DFT results

Calculations on the (100) Au2RhSc surface in I-4m2 (6.1 Å film) with PBEsol+DMFT yield an electronic specific heat coefficient Cel/T of 5.656 mJ/(mol K²).

Calculations on FeNTi2 in P63/mmc (on the lattice of Hf2FeN) with PBEsol+DMFT yield an electronic specific heat coefficient Cel/T of 22.528 mJ/(mol K²).

With PBEsol+DMFT, we obtain for Fe2Ga3 in P-3m1 an electronic specific heat coefficient Cel/T of 72.80 mJ/(mol K²).

With PBEsol+DMFT, we obtain for CdCo2La4Zn2 in P2/m an electronic specific heat coefficient Cel/T of 18.468 mJ/(mol K²).

With PBEsol+DMFT, we obtain for Ge3MoRu4 in I4/mmm an electronic specific heat coefficient Cel/T of 41.520 mJ/(mol K²).

With PBEsol+DMFT, we obtain for GaNiPt in P63/mmc an electronic specific heat coefficient Cel/T of 2.829 mJ/(mol K²).

Calculations on B4V3 in Immm with PBEsol+DMFT yield an electronic specific heat coefficient Cel/T of 7.861 mJ/(mol K²).

With PBEsol+DMFT, we obtain for AgCu2O4 in Imma an electronic specific heat coefficient Cel/T of 12.264 mJ/(mol K²).

With PBEsol+DMFT, we obtain for Ga2MoNi12V in I4/mmm an electronic specific heat coefficient Cel/T of 32.18 mJ/(mol K²).

With PBEsol+DMFT, we obtain for NbW4 in I4/m an electronic specific heat coefficient Cel/T of 4.590 mJ/(mol K²).

Calculations on a sheet of TiSnSe2Te2 in P2/m (1 layer) with PBEsol+DMFT yield an electronic specific heat coefficient Cel/T of 3.552 mJ/(mol K²).

With PBEsol+DMFT, we obtain for MnWFeB2 in Cmmm an electronic specific heat coefficient Cel/T of 28.535 mJ/(mol K²).

With PBEsol+DMFT, we obtain for As2FeNiZr4 in Pm an electronic specific heat coefficient Cel/T of 16.792 mJ/(mol K²).

With PBEsol+DMFT, we obtain for Mn5CoNi in R3m an electronic specific heat coefficient Cel/T of 38.829 mJ/(mol K²).

Calculations on Ir3RuTe8 in R-3 with PBEsol+DMFT yield an electronic specific heat coefficient Cel/T of 25.34 mJ/(mol K²).

Calculations on VSe2 in R3m (at 0.5 GPa) with PBEsol+DMFT yield an electronic specific heat coefficient Cel/T of 14.280 mJ/(mol K²).

Calculations on the (100) surface of Ni3Ge in I4/mmm (3.6 Å film) with PBEsol+DMFT yield an electronic specific heat coefficient Cel/T of 21.476 mJ/(mol K²).

With PBEsol+DMFT, we obtain for AlMo in C2/m an electronic specific heat coefficient Cel/T of 3.386 mJ/(mol K²).

Calculations on AgO6PdPt2 in Cmmm with PBEsol+DMFT yield an electronic specific heat coefficient Cel/T of 13.93 mJ/(mol K²).

Calculations on a (100)-cut slab of Rh8V (about 8 Å thick ({110} on the underlying cubic axes)) with PBEsol+DMFT yield an electronic specific heat coefficient Cel/T of 24.021 mJ/(mol K²).

With PBEsol+DMFT, we obtain for V3W in P4/mmm an electronic specific heat coefficient Cel/T of 16.676 mJ/(mol K²).

With PBEsol+DMFT, we obtain for CoSn2 in I4/mcm an electronic specific heat coefficient Cel/T of 4.692 mJ/(mol K²).

Calculations on CoN2Ti4Zn in Amm2 with PBEsol+DMFT yield an electronic specific heat coefficient Cel/T of 16.848 mJ/(mol K²).

Calculations on the (100) Co2Ga2Sr surface in P4/nmm (4.2 Å film) with PBEsol+DMFT yield an electronic specific heat coefficient Cel/T of 42.390 mJ/(mol K²).